{"compound": "orthorhombic Eu2Zn5Al", "space_group": "Cmcm", "method": "PBE+U", "remark": "another spin order may be lower", "magnetic moment per formula unit [μB]": 14.63}
{"compound": "orthorhombic HgBe4Se5", "space_group": "Pna21", "method": "DFT (r2SCAN)", "magnetic moment per formula unit [μB]": 0.00}
{"compound": "tetragonal LiMg2CoH4", "space_group": "I-42m", "method": "DFT-PBE", "magnetic moment per formula unit [μB]": 0.00}
{"compound": "monoclinic Y3ThPSe5", "space_group": "P21/m", "method": "r2SCAN+rVV10", "magnetic moment per formula unit [μB]": 0.00}
{"compound": "orthorhombic K2VO(P2O7)", "space_group": "P212121", "method": "r2SCAN+U", "remark": "the magnetic order is undecided", "magnetic moment per formula unit [μB]": 1.00}
{"compound": "AuCu3-type UIr3", "method": "DFT-PBE", "magnetic moment per formula unit [μB]": 0.00}
{"compound": "orthorhombic LaPdCd2", "space_group": "Cmcm", "method": "optB86b-vdW", "magnetic moment per formula unit [μB]": 0.00}
{"compound": "orthorhombic Y5Sc4", "space_group": "Fmmm", "method": "DFT (r2SCAN)", "magnetic moment per formula unit [μB]": 1.86}
{"compound": "triclinic NaMnFeO4", "space_group": "P-1", "method": "r2SCAN+U", "remark": "the magnetic order is undecided", "magnetic moment per formula unit [μB]": 2.00}
{"compound": "monoclinic BaInI3", "space_group": "P21/c", "method": "DFT (r2SCAN)", "magnetic moment per formula unit [μB]": 0.00}
{"compound": "ZrSi2-type hafnium digermanide", "method": "DFT (r2SCAN)", "magnetic moment per formula unit [μB]": 0.00}
{"compound": "trigonal MnHfSb2", "space_group": "P-3m1", "method": "PBEsol+SOC", "magnetic moment per formula unit [μB]": 3.89}